Calculated properties

Cu₆As₄S₉ (space group P1, triclinic), N_{S}, 1a site, fractional coordinates 0.25, 0.49, 1.01, growth limit where the defect forms most readily
functional: r2SCAN with HSE06 band edges
formation energy with Fermi level at valence band top (charge 0): 2.42 eV
formation energy with Fermi level at valence band top (charge -1): 2.45 eV

Sr₃Ga₂NbO₉ (space group P3̄m1, trigonal)
functional: r2SCAN
formation energy: -2.71 eV per atom

R3̄m RbTmO₂ (0001)/Fm3̄m strontium selenide (100) junction
functional: r2SCAN+rVV10
work of separation: 0.161 J/m²
shortest distance across: 3.76 Å
interface dipole: -0.421 eV

La₂N₂S (space group C2/c, monoclinic)
functional: r2SCAN
elastic constant (C11): 158 GPa
elastic constant (C12): 62.2 GPa
elastic constant (C13): 59.3 GPa
elastic constant (C22): 155 GPa
elastic constant (C23): 46.1 GPa
elastic constant (C33): 178 GPa

CaLaIrIn (space group Amm2, orthorhombic)
functional: BLYP
density of states within about 0.2 eV of the Fermi level: 0.666 states/eV per atom
mean Fermi velocity: 3.578 10⁵ m/s

Sc3Ni8Sn (space group P3m1)
functional: r2SCAN
calculated band gap: 0.00 eV

Li₅AlS₄ (space group P2₁/m, monoclinic)
functional: r2SCAN
mean phonon frequency (Li): 296 cm-1
mean phonon frequency (Al): 340 cm-1
mean phonon frequency (S): 225 cm-1

Zn₂AlCr₃Se₈ (space group R3̄m, rhombohedral)
functional: r2SCAN
mean electron effective mass: 1.20 electron masses